DFT results

Y8P3NTe4 (R-3m) by r2SCAN -> electronic density of states N(E_F) with SO coupling 0.36 per eV per atom
CaPd2Bi (Fm-3m) by r2SCAN -> electronic density of states N(E_F) with SO coupling 0.45 per eV per atom
Rh3AuGa2 (P4/mmm) by r2SCAN -> electronic density of states N(E_F) with SO coupling 0.48 per eV per atom
Hf2AuZn16 (R3m) by r2SCAN -> electronic density of states N(E_F) with SO coupling 0.21 per eV per atom
K2PbBi2 (C2/m) by r²SCAN+rVV10 -> electronic density of states N(E_F) with SO coupling 0.09 per eV per atom
Ba4Cu11Te8S2 (Pm) by r2SCAN -> electronic density of states N(E_F) with SO coupling 0.19 per eV per atom
PdPt2Al2 (P4/mbm) by r2SCAN -> electronic density of states N(E_F) with SO coupling 0.26 per eV per atom
VMoIrPt (Pmmm) by r2SCAN -> electronic density of states N(E_F) with SO coupling 0.52 per eV per atom